crystal  symmetry  method  result
Ti3Zn4  R-3  r²SCAN  states at the Fermi level per eV per atom of its element (Ti 3d) 1.11; states at the Fermi level per eV per atom of its element (Zn 3d) 0.014
Mg6Ir5Zn  #65  r²SCAN  states at the Fermi level per eV per atom of its element (Ir 5d) 0.55; states at the Fermi level per eV per atom of its element (Zn 3d) 0.007
Ir2ZrIn  I4/mmm  r²SCAN  states at the Fermi level per eV per atom of its element (Ir 5d) 0.20; states at the Fermi level per eV per atom of its element (Zr 4d) 0.25; states at the Fermi level per eV per atom of its element (In 5s) 0.023; states at the Fermi level per eV per atom of its element (In 5p) 0.16
SrIrZn2  #160  r²SCAN  states at the Fermi level per eV per atom of its element (Sr 4d) 0.44; states at the Fermi level per eV per atom of its element (Ir 5d) 0.54; states at the Fermi level per eV per atom of its element (Zn 3d) 0.014
Y3TaPd12  #123  r²SCAN  states at the Fermi level per eV per atom of its element (Y 4d) 0.22; states at the Fermi level per eV per atom of its element (Ta 5d) 0.39; states at the Fermi level per eV per atom of its element (Pd 4d) 0.053
Cs4Pb3PuBr12  #12  r2SCAN+U  states at the Fermi level per eV per atom of its element (Pb 6s) 0.001; states at the Fermi level per eV per atom of its element (Pb 6p) 0.37; states at the Fermi level per eV per atom of its element (Pu 6d) 0.015; states at the Fermi level per eV per atom of its element (Pu 5f) 2.65; states at the Fermi level per eV per atom of its element (Br 4p) 0.012
Pd5Pt2  C2/m  r²SCAN  states at the Fermi level per eV per atom of its element (Pd 4d) 1.29; states at the Fermi level per eV per atom of its element (Pt 5d) 1.46
La2Mg2Ru  #15  r²SCAN  states at the Fermi level per eV per atom of its element (La 5d) 1.19; states at the Fermi level per eV per atom of its element (La 4f) 0.11; states at the Fermi level per eV per atom of its element (Ru 4d) 0.61